DFT results

Crystal, Space group, Theory, Remark, Result
GST-225, P-3m1, HSE06, -, calculated single-layer band gap 0.59 eV
GeTa2Te4, P21/c, HSE06, -, calculated single-layer band gap 0.64 eV
C2H7GdO8S, P-1, HSE06, -, calculated single-layer band gap 6.76 eV
C14H7NaO8, P-1, r2SCAN+rVV10, -, "calculated single-layer band gap 2.18 eV; calculated E_g,dir (monolayer) 2.20 eV"
AuLa4O4I3, Amm2, HSE06, -, calculated single-layer band gap 3.03 eV
ErW(CN)8·4H2O, P4/nmm, HSE06, 4f levels left out, calculated single-layer band gap 1.98 eV